First-principles data

crystal & symmetry & method & result & observed \\
\hline
MnN2Br2 & C2/m & r2SCAN+rVV10 & ΔE_hull 7 meV/atom; cohesive energy 3.95 eV atom⁻¹; ρ_calc 3.33 g/cc & - \\
MnI2·2H2O & C2/m & r2SCAN+U+rVV10 & ΔE_hull 0.0 meV/atom; ρ_calc 3.66 g/cc; ΔEf with SOC -1.007 eV atom⁻¹ & MnI2(H2O)2 (phase not stated): formation enthalpy -201.4 kcal/mol (298 K) \\
Li2Fe2Si4O11 & P-1 & r2SCAN+U & ΔE_hull 5 meV/atom; ρ_calc 3.28 g/cc & - \\
Cs2PbCe2Se6 & C2/m & r2SCAN+rVV10 & ΔE_hull 36 meV/atom; cohesive energy 4.27 eV atom⁻¹; ρ_calc 5.10 g/cc; ΔEf with SOC -1.565 eV atom⁻¹ & - \\
Rb2B4O7 & P-1 & r2SCAN & ΔE_hull 0.0 meV/atom; cohesive energy 6.11 eV atom⁻¹; ρ_calc 3.25 g/cc & - \\
Ba2MnSi2O7 & C2/c & r2SCAN+U & ΔE_hull 7 meV/atom; ρ_calc 4.50 g/cc & - \\
Mn4SiO7 & P6_3 & r2SCAN+U & ΔE_hull 44 meV/atom; ρ_calc 4.39 g/cc & Mn4SiO7 (welinite): density 4.47 g/cm³ \\
C20H24Cl4N6Zn2 & P-1 & r2SCAN+rVV10 & ΔE_hull 196 meV/atom; cohesive energy 4.62 eV atom⁻¹; ρ_calc 1.69 g/cc & - \\